First-principles data

K2PbSnCl6 (P21/c) was studied in r²SCAN+rVV10, where its volume of the unit cell equals 603.4 Å³ and its number of atoms in the cell equals 20.